First-principles data

When the titanium tungsten boride TiWB2 in Amm2, no. 38 is calculated with OFR2, the unit-cell volume is 81.59 Å³, the number of atoms in the cell is 8 and the volume per atom is 10.20 Å³.
When Ba3SrO4 in Cmmm is calculated with MACE-MPA-0 (machine-learned potential), the unit cell volume is 332.3 Å³ and the number of atoms in the cell is 16.
When TiGeSi in C2/c is calculated with DFT (PBE), the cell volume V is 181.8 Å³, the number of formula units Z is 4 and the volume per atom is 15.15 Å³.
When AlIn2AsSb2 in P3m1, no. 156 is calculated with DFT (PBEsol), the unit cell volume (Z = 1) is 183.1 Å³.
We ran r2SCAN+D3(BJ) on Ag in Im-3m, no. 229 and found that its volume of the unit cell is 34.19 Å³, its number of atoms in the cell is 2 and its volume per atom is 17.10 Å³.
We ran DFT (PBEsol) on the lanthanum gold arsenide LaAuAs in P3m1, no. 156 and found that its unit cell volume is 69.23 Å³ and its number of atoms in the cell is 3.
When Na2CaCeSe4 in P2/m is calculated with r2SCAN+rVV10, the cell volume is 207.5 Å³, the number of atoms in the cell is 8 and the volume per atom is 25.94 Å³.
When B2 MnPt in Pm-3m, no. 221 is calculated with PET-OMat-S (machine-learned potential) (remark: not the ground state), the unit cell volume is 30.44 Å³ and the number of atoms in the cell is 2.
We ran DFT (PBEsol) on Hf2RuRh in P4/mmm and found that its unit-cell volume is 66.99 Å³ and its number of atoms in the cell is 4.
When the silver rhenium oxide AgReO4 in I4_1/a, no. 88 is calculated with DFT (PBE), the cell volume is 361.4 Å³, the number of atoms in the cell is 24 and the volume per atom is 15.06 Å³.
We ran N12 on Ti3MoZn2 intermetallic in Cmmm, no. 65 and found that its unit cell volume (12 atoms) is 183.3 Å³.
When SiGe in P1 is calculated with AM05, the volume of the unit cell (8 atoms) is 154.9 Å³.